DFT results

| compound | symmetry | functional | result |
|---|---|---|---|
| RuIn3 | P4_2/mnm | DFT-PBEsol | unit cell volume (16 atoms) 351.4 Å³; volume per atom 21.96 Å³ |
| monoclinic InSe | C2/m | PBE+D3(BJ) | unit cell volume 207.1 Å³; number of formula units Z 4 |
| Rh2Si3Te3 | R-3 | r2SCAN+rVV10 | unit cell volume (hexagonal axes) 2049 Å³; number of atoms in the cell 96; volume per atom 21.34 Å³ |
| LiRuO3 | Pnma | DFT-PBEsol | unit cell volume 186.6 Å³; number of formula units Z 4; volume per atom 9.328 Å³ |